Calculated properties

| Compound | Symmetry | Functional | Density [g/cm³] | Energy above competing phases [meV/atom] | Cohesive energy [eV/atom] | States at Fermi level [per eV per atom] |
|---|---|---|---|---|---|---|
| RePdP2 | P-3m1 | r²SCAN+rVV10 | 10.15 | 319 | 5.03 | 0.54 |